First-principles data

With G0W0@HSE06 with spin-orbit coupling, we obtain for Hg2PoS [I-42d] (start: HSE06) a G0W0 class margin of 0.28 eV, an E_inv (G0W0, negative for inverted bands) of -1.31 eV and a lasting inversion energy E_inv at the G_0W_0 level of 0.00 eV.

With G0W0@HSE06 with spin-orbit coupling, we obtain for NaCd₄BiAs₄ (sodium cadmium bismuth arsenide) [P2/m] (start: HSE06) a G0W0 class margin of 0.19 eV, an E_inv (G0W0, negative for inverted bands) of 0.19 eV and a lasting inversion energy E_inv at the G_0W_0 level of 0.19 eV.

Calculations on SrAgBi [Pnma] (start: HSE06) with G0W0@HSE06 with spin-orbit coupling yield a G0W0 class margin of 0.57 eV, an E_inv (G0W0, negative for inverted bands) of -0.57 eV and a lasting inversion energy E_inv at the G_0W_0 level of -0.57 eV.